According to MS1, cubic V3Si has a cell volume V of 102.9 Å³, a number of atoms in the cell of 8 and a volume per atom of 12.86 Å³.
According to PET-OMAD-S (machine-learned potential), Hg3Y [#194] has a cell volume V (Z = 2) of 179.5 Å³ and a volume per atom of 22.44 Å³.
According to PBEsol, In2BAl2As5 [#160] has a cell volume V (hexagonal axes) of 691.3 Å³ and a number of atoms in the cell of 30.
According to PET-MAD-S 1.6+D3(BJ) (machine-learned potential), BiSbTe3 [#8] has a cell volume V (30 atoms) of 1020 Å³.
According to r²SCAN, PtBaP [#187] has a cell volume V (Z = 1) of 72.72 Å³.
According to rVV10, SiNH6F [R3m] has a cell volume V (hexagonal axes) of 277.2 Å³ and a number of atoms in the cell of 27.
At the HSE06 level, orthorhombic SnSe [#62] shows a cell volume V (8 atoms) of 219.4 Å³.
At the PBE0 level, TcTa3ThY11O28 [#3] shows a cell volume V (44 atoms) of 582.6 Å³.
According to r²SCAN, Sc6Ge2SbSe3 [#12] has a cell volume V of 518.9 Å³ and a number of atoms in the cell of 24.
According to LDA, Al3AsP2 [P3m1] has a cell volume V of 124.5 Å³ and a number of formula units Z of 1.
At the r²SCAN level, CrTi3C4 [#194] shows a cell volume V (Z = 2) of 153.8 Å³.
At the rVV10 level, Ta3TeI7 [#186] shows a cell volume V of 721.8 Å³, a number of formula units Z of 2 and a volume per atom of 32.81 Å³.